DFT results

* Ti₅BaO₁₁ in P2₁/c, interstitial oxygen, at the chemical potential limit most favorable to the defect: r²SCAN with HSE06 band edges (remark: further charges may be stable) formation energy with Fermi level in mid gap 2.29 eV
* P-3m1 ZrS2(0001) on P-3m1 SnSe2(0001): r²SCAN+rVV10 with HSE06 band edges valence offset (film less substrate) -0.57 eV, conduction offset (film less substrate) -0.17 eV
* CoLaSb₂ in P4/nmm: r²SCAN+DMFT at 600 K with a fixed double counting magnetic ions' share of the states at the poorer edge of the gap by DMFT, taken as 0 if there is no gap or a wide band sets it 0.00 %
* Pd₉MnCr₂ in P4/mmm: r2SCAN net magnetic moment 0.0 μB per atom
* TiTaMo in I4mm: r²SCAN, for the best-conducting or the mean polarisation (remark: above a zero of ε1 at 1.42 eV that is too damped to count) energy of the lowest plasmon for the best-conducting or the mean polarisation 14.36 eV
* ZnMg₈N₆ in P6₃/mcm: r²SCAN's bands fitted to HSE06's (with spin-orbit coupling) band gap of the bands used, in HSE06 with spin-orbit coupling 2.18 eV
* SnBi₂Se₄ in R3̄m: r²SCAN+rVV10 and r²SCAN electron Frohlich coupling 0.499, electron polaron binding 9.0 meV, electron polaron mass 0.19 m_e, mean longitudinal polar phonon 18 meV
* Mg₃K₄Cl₁₀ in I4/mmm: r²SCAN+rVV10 mean electron effective mass 0.47 electron masses